With r2SCAN+rVV10, we obtain for BaSrMgP2 (Cmc21, no. 36) a formation energy of -1.20 eV per atom.
With r²SCAN, we obtain for sodium antimonite (C2/c, no. 15) a formation energy of -1.62 eV per atom.
With GAM, we obtain for AuCdAlTe3 (Cm, no. 8) a formation energy of -0.11 eV per atom.
With r²SCAN, we obtain for Ba2GaTaO6 (P-3m1, no. 164) a formation energy of -3.00 eV per atom.
Calculations on Rb2SeBr4 (I4/mmm, no. 139) with r2SCAN+rVV10 yield a formation energy of -1.21 eV per atom.
With PET-OMat-S+D3(BJ) (machine-learned potential), we obtain for Ga4AsP2Bi (P-42m, no. 111) a formation energy of -0.17 eV per atom.
Calculations on Mg2LaHgP3 (P63/mmc, no. 194) with PET-MAD-S 1.6 (machine-learned potential) yield a formation energy of -0.88 eV per atom.
Calculations on Zr7N6 (R-3, no. 148) with r²SCAN yield a formation energy of -1.82 eV per atom.
Calculations on Rb2LiSc3S6 (R-3m, no. 166) with r2SCAN+rVV10 yield a formation energy of -2.01 eV per atom.
With r²SCAN, we obtain for ScVMn4 (R3m) a formation energy of -0.03 eV per atom.
With r²SCAN, we obtain for Sc3Zn (Imma, no. 74) a formation energy of -0.16 eV per atom.
With LDA, we obtain for FePt6Au (P4/mmm) a formation energy of -0.06 eV per atom.
With r2SCAN+U, we obtain for Sr6Ti3MoO14 (Pmm2) a formation energy of -3.23 eV per atom.
With r2SCAN+U, we obtain for SrCr10O15 (Cmce, no. 64) a formation energy of -2.33 eV per atom.
Calculations on Pt5Sn2 (P4/mmm, no. 123) with LDA (remark: doubtful: it includes the strain energy of another functional's geometry) yield a formation energy of -0.36 eV per atom.
With WC, we obtain for lead zinc tungstate (I4/m, no. 87) (remark: doubtful: it includes the strain energy of another functional's geometry) a formation energy of -1.75 eV per atom.
With r²SCAN, we obtain for CoIn4 (Im-3m, no. 229) a formation energy of 0.01 eV per atom.
With PET-OMat-S (machine-learned potential), we obtain for HfAlSi (P3212, no. 153) a formation energy of -0.30 eV per atom.
With r²SCAN, we obtain for Pu(OH)2Br (P21/m, no. 11) a formation energy of -2.03 eV per atom.
With r²SCAN, we obtain for Ba2SrTeO6 (R-3, no. 148) a formation energy of -2.58 eV per atom.
With r2SCAN+rVV10, we obtain for ZrTiGe2 (Pmn21) a formation energy of -0.77 eV per atom.
Calculations on bismuth disulfide (C2/m, no. 12) with LAK (remark: doubtful: it includes the strain energy of another functional's geometry) yield a formation energy of -0.34 eV per atom.
Calculations on cuprite-type gold(I) oxide with r2SCAN+U yield a formation energy of 0.01 eV per atom.
With rVV10, we obtain for C2H7N3S2 (P-1, no. 2) a formation energy of -0.04 eV per atom.